Calculated properties

crystal  symmetry  method  result
ScNbN₂  R3̄m, no. 166  r²SCAN  unit cell volume (hexagonal axes) 130.7 Å³; number of atoms in the cell 12
NbSn2SSe5  P3m1  r2SCAN+D3(BJ)  unit cell volume 217.8 Å³; number of formula units Z 1; volume per atom 24.20 Å³
ordered InAs₀.₈₇₅Sb₀.₁₂₅  P4̄m2, no. 115  GFN1-xTB (tight binding)  unit cell volume (16 atoms) 462.3 Å³
K₃Gd₂Ir₂O₈  P2, no. 3  r²SCAN  unit cell volume (Z = 1) 229.7 Å³; volume per atom 15.31 Å³
wurtzite magnesium sulfide  -  MACE-MPA-0 (machine-learned potential)  unit cell volume (4 atoms) 92.78 Å³
Ti₂TaNbN₄  I4/mmm, no. 139  GGA-PBEsol  unit cell volume 159.1 Å³; number of formula units Z 2
Na₄FeO₂F₃  P3̄m1, no. 164  r2SCAN+U  unit cell volume 226.0 Å³; number of formula units Z 2
Hg₅I₂  C2/m, no. 12  r2SCAN+rVV10  unit cell volume (14 atoms) 436.8 Å³
BiNbO₅  P2₁/c, no. 14  r²SCAN  unit cell volume (Z = 4) 356.4 Å³
Ga₃P₂Sb  Cm, no. 8  GGA-PBEsol  unit cell volume (Z = 4) 545.2 Å³
Sr₂TaO₄  I4/mmm, no. 139  r²SCAN  unit cell volume 203.8 Å³; number of formula units Z 2
InAl7P5As3  Cm  GGA-PBE  unit cell volume 719.0 Å³; number of formula units Z 2
lead indium tantalate  P4/mmm, no. 123  GGA-PBE  unit cell volume 142.3 Å³; number of atoms in the cell 10
Mg₂Ge₂As₃P  C2, no. 5  LDA  unit cell volume 373.1 Å³; number of formula units Z 2
Sc₅Ag₄Sn  P4/mmm, no. 123  r2SCAN-L  unit cell volume 206.0 Å³; number of formula units Z 1
GeSi₂  I4₁/amd, no. 141  vdW-DF  unit cell volume 271.2 Å³; number of formula units Z 4; volume per atom 22.60 Å³